{"compound": "K3CuGeSi3", "space_group": "Pmn21", "method": "r2SCAN", "volume of the unit cell [Å³]": 453.4, "number of atoms in the cell": 16}
{"compound": "Nd3PbN", "space_group": "Pm-3m", "method": "PBEsol", "unit cell volume [Å³]": 117.5, "number of atoms in the cell": 5, "volume per atom [Å³]": 23.49}